First-principles data

HgZn3S4 (space group P-43m) was studied in GGA-PBEsol, where its unit cell volume equals 164.7 Å³, its number of formula units Z equals 1 and its volume per atom equals 20.59 Å³.